Computed values

According to r2SCAN+rVV10, Bi2Nb3Se6 (P6_3/mcm, #193) has a density of states at the Fermi energy of 0.38 per eV per atom.